{"compound": "RuRh2", "space_group": "I4/mmm", "system": "(103) surface", "method": "RPBE", "adsorption energy of whole H2O in RPBE [eV]": -0.20}